DFT results

ScVSi$_{4}$ (F222), (110) surface, 6.2 Å film by DFT-r2SCAN (remark: doubtful: it includes the strain energy of another functional's geometry) → specific surface energy 1.84 J m-2
TaP (P-6m2) by DFT-PBEsol → DOS near E$_{F}$ (about ±0.2 eV) 0.147 states/eV per atom, VRH shear modulus G 133.4 GPa, aggregate Young's modulus Y (VRH) 332.1 GPa, c$_{11}$ 309.2 GPa, c$_{12}$ 125.4 GPa, c$_{13}$ 170.6 GPa
NaSrP (Pnma) by PET-MAD, harmonic (on a structure that the potential relaxed and DFT didn't) → minimum optical mode frequency at Γ from a machine-learning force field (MLFF, imaginary modes negative) 73 cm-1, MLIP highest zone-center phonon frequency without the non-analytical correction 246 cm-1, lowest vibrational wavenumber among modes that double the unit cell (machine-learned force field, negative when imaginary) 49 cm-1, most negative phonon frequency (MLIP, 0 if no imaginary modes) 0 cm-1, highest phonon frequency from a machine-learned interatomic potential 275 cm-1, average phonon frequency from a machine-learning interatomic potential 159 cm-1
LiNi$_{2}$Ge$_{2}$ (P-3m1) by DFT-r2SCAN → density ρ 6.76 g/cc, formation energy ΔE$_{cp}$ relative to the most competing phases 32 meV atom⁻¹, cohesion energy 4.02 eV/atom, N(E$_{F}$) 0.29 per eV per atom
crystal of WS$_{2}$ grown under hydrogen at 10^0 bar, anion share 0.35 and a temperature of 1100 °C, with niobium doping of 10^20.7 per cm³ by VASP (PBEsol) (remark: hydrogen from H2 or its compound with the anion, whichever gives it the lower chemical potential; in holes, at the solubility limit) → log₁₀(doping limit/cm⁻³) 20.68
CsNaGeF$_{6}$ (P6$_{3}$mc) by r2SCANh → average volume per atom 17.6 Å3/atom
YScSn (Pnma) by DFT-r2SCAN → average volume per atom 26.6 Å3/atom
alpha-HgI$_{2}$ (P4$_{2}$/nmc), sheet, 3 layers by r2SCAN+D3(BJ) → cleavage energy E$_{cl}$ 0.21 J m-2
FeB-type LaCu, (101) surface by DFT-r2SCAN → E$_{vac}$ − E$_{F}$ 2.36 eV
Y$_{2}$O$_{2}$S (P6$_{3}$/mmc) by DFT-r2SCAN → formation enthalpy -3.50 eV/atom
HfRh3 (Pm-3m), -3.6% biaxial strain in the (001) plane, other dimensions held by MACE-MPA-0 (machine-learned potential) → strain energy E$_{s}$ 62.42 meV atom⁻¹, average in-plane stress (tensile positive) -19.87 GPa
LiHgCd$_{2}$ (Cmcm) by DFT-r2SCAN → density ρ 9.14 g/cc, formation energy ΔE$_{cp}$ relative to the most competing phases -10 meV atom⁻¹, cohesion energy 1.26 eV/atom, N(E$_{F}$) 0.26 per eV per atom
CaMg$_{2}$AsN (P4/mmm) by DFT-r2SCAN → average volume per atom 17.2 Å3/atom
Ti$_{2}$AlC MAX phase (P6$_{3}$/mmc) by BLYP → calculated band gap 0.00 eV [lab value: band gap = 0 eV (MAX phase, a metal, no gap)]
V$_{3}$B$_{4}$C (P6$_{3}$/mmc) by DFT-r2SCAN → calculated band gap 0.00 eV
ScGaN2 (P3m1), -2% biaxial strain in the (0001) plane by DFT-r2SCAN → strain energy E$_{s}$ 8.306 meV atom⁻¹, average in-plane stress (tensile positive) -5.474 GPa